According to optB88-vdW, Na2HgSnSSe3 [Cm] has a unit cell volume (Z = 2) of 448.4 Å³.